Calculated properties

crystal, space group, method, remark, result
C10H10Cl2HgN6O2, P-1, vdW-DF-cx, -, unit cell volume 332.6 Å³; number of formula units Z 1; volume per atom 10.73 Å³
MnAl2Si, P42/mnm, DFT-r2SCAN, -, unit cell volume (Z = 4) 241.8 Å³
Y8TiN6, R-3, DFT-r2SCAN, -, "unit cell volume (hexagonal axes, 45 atoms) 790.6 Å³"
Sr7Cu8MnO16, I-4m2, r2SCAN+U, -, unit cell volume (Z = 2) 826.9 Å³
VNb3Mo3Al, R3, DFT-PBEsol, -, "unit cell volume (hexagonal axes, 24 atoms) 379.7 Å³"
KSrPuBr6, P-31c, r2SCAN+rVV10, -, unit cell volume 680.4 Å³; number of formula units Z 2; volume per atom 37.80 Å³
Ca4SO3, Pm-3m, DFT-PBE, -, unit cell volume (Z = 1) 134.2 Å³
MoI2, Cmce, "MACE-MPA-0 (a learned potential that was trained on PBE), at its own relaxed structure and not DFT's", -, unit cell volume 2740 Å³; number of formula units Z 24
Cs5K3S2Se2, Cm, PET-OMat-S (machine-learned potential), -, unit cell volume 1072 Å³; number of formula units Z 2
Nb6AlAs, Pm-3, LAK, -, unit cell volume (8 atoms) 144.9 Å³
Mo3TiN4, Pm-3m, DFT-PBEsol, -, unit cell volume 77.88 Å³; number of atoms in the cell 8; volume per atom 9.736 Å³
Ba2SrZr2PbO9, P-3m1, DFT-r2SCAN, -, unit cell volume (Z = 1) 224.3 Å³; volume per atom 14.95 Å³
NbMoCo, Cm, DFT-PBEsol, -, unit cell volume (Z = 8) 345.1 Å³; volume per atom 14.38 Å³
Ca2(C2O4)Cl2·2H2O, C2/m, DFT-r2SCAN, -, unit cell volume (32 atoms) 376.6 Å³
RuPt4, R-3m, DFT-HSE06, -, unit cell volume (hexagonal axes) 221.1 Å³; number of formula units Z 3; volume per atom 14.74 Å³
V3Mo4, I4/mmm, DFT-PBEsol, -, unit cell volume (14 atoms) 199.0 Å³; volume per atom 14.21 Å³
ZrAgInSn, Pmmm, r2SCAN+SOC, -, unit cell volume (Z = 1) 83.80 Å³
Na5LiCl3Br3, P1, DFT-HSE06, -, unit cell volume (Z = 1) 369.3 Å³
Cd3Al2Se6, R3, DFT-HSE06, -, "unit cell volume (hexagonal axes, Z = 3) 921.7 Å³"
hexagonal PtSn, -, mBEEF, -, unit cell volume (Z = 2) 78.92 Å³
VPSO7, P21, r2SCAN+rVV10, -, unit cell volume (20 atoms) 255.8 Å³
SbSeI, Pnma, RPBE, it relaxed far from the starting structure, unit cell volume (12 atoms) 613.7 Å³
AgPa2NbO8, I-4, DFT-r2SCAN, -, unit cell volume (24 atoms) 315.8 Å³
HgGeS, P21/m, DFT-HSE06, -, unit cell volume 161.6 Å³; number of atoms in the cell 6